Crystal & Space group & Case & Method & Result \\
\hline
BaGa$_3$Mg & I$\bar{4}$m2 & - & DFT (r2SCAN) & resistivity times mean free path along worst axis 26.3 ×10⁻¹⁶ Ω m² \\
GeMnO$_5$Y & P$\bar{1}$ & 300 K & r2SCAN+U & cubic forces at classical thermal displacements percent of harmonic 14; four phonon percent of heat carrying phonons scattering 13; tunnelling percent of conductivity 12 \\
cubic HfPdSn(110) on a hexagonal lithium peroxide (10$\bar{1}$2) substrate & - & - & r2SCAN+rVV10 & work of separation 5.10 J/m²; shortest distance across 1.93 Å; interface dipole 1.29 eV \\
Ag$_2$NiS$_6$Ti$_2$ & P$\bar{3}$1m & - & DFT (r2SCAN) & mean spins with what they induce (Ni) 2 μB \\